Simulation summary

Crystal & Space group & Method & States at the Fermi level per eV per atom of its element (Hf 5d) & States at the Fermi level per eV per atom of its element (Cr 3d) & States at the Fermi level per eV per atom of its element (Co 3d) \\
\hline
HfCrCo & Amm2 & r²SCAN & 0.60 & 0.91 & 0.88 \\